Computed values

| Crystal | Space group | Method | Phonon-limited resistivity at 77 K from the Ziman formula (r2SCAN, including any spin-orbit correction) [micro-ohm cm] |
|---|---|---|---|
| RbZn2Sb2 | P-3m1 | the Boltzmann equation for a metal (r2SCAN, scaled by Ziman's formula, with PBEsol's spin-orbit correction) | 13.70 |